First-principles data

compound  space group  method  result
SrBi3  C2/m, #12  r2SCAN+rVV10  electrons per atom (filled shells, Bi 6s) 1.9; band centre from the Fermi level (filled shells, Bi 6s) -10.81 eV; electrons per atom (filled shells, Bi 6p) 3.5; band centre from the Fermi level (filled shells, Bi 6p) -2.43 eV
PbTe  I4/mmm, #139  r2SCAN+rVV10  electrons per atom (filled shells, Pb 6s) 1.9; band centre from the valence band top (filled shells, Pb 6s) -8.09 eV; electrons per atom (filled shells, Pb 6p) 1.8; electrons per atom (filled shells, Te 5s) 1.8; band centre from the valence band top (filled shells, Te 5s) -10.97 eV; electrons per atom (filled shells, Te 5p) 4.4